With r2SCAN, we obtain for SrCu2Se2 in P-3m1 a unit-cell volume of 105.2 Å³, a number of formula units Z of 1 and a volume per atom of 21.03 Å³.
Calculations on Cs2KInH4 in Cm with r2SCAN yield a unit-cell volume (16 atoms) of 425.7 Å³.
Calculations on ordered SrSe0.5S0.5 in R-3m with r2SCANh yield a unit-cell volume (hexagonal axes, 12 atoms) of 349.2 Å³.
With PBEsol, we obtain for LaLuP2 in R-3m a unit-cell volume (hexagonal axes) of 280.3 Å³ and a number of formula units Z of 3.
Calculations on Ca2AlSbO6 in Fm-3m with PBE yield a unit-cell volume (40 atoms) of 462.0 Å³.
Calculations on Mg2RhIn in Cmcm with AM05 yield a unit-cell volume (Z = 4) of 279.8 Å³.
Calculations on ReCuAl2 in Fm-3m with r2SCAN yield a unit-cell volume of 216.0 Å³ and a number of formula units Z of 4.
With r2SCAN, we obtain for HfNiGe2 in P21/m a unit-cell volume (Z = 2) of 125.6 Å³.
Calculations on W2Mo4NbCrC8 in Cm with PBEsol yield a unit-cell volume (Z = 2) of 323.7 Å³ and a volume per atom of 10.12 Å³.
With HSE06, we obtain for CuGaGeTe4 in I-4 a unit-cell volume (Z = 2) of 422.8 Å³.
With WC, we obtain for CaGa5 in F-43m a unit-cell volume of 474.4 Å³ and a number of formula units Z of 4.
With r2SCAN, we obtain for ZrOsGe in P-62m a unit-cell volume (Z = 3) of 149.6 Å³.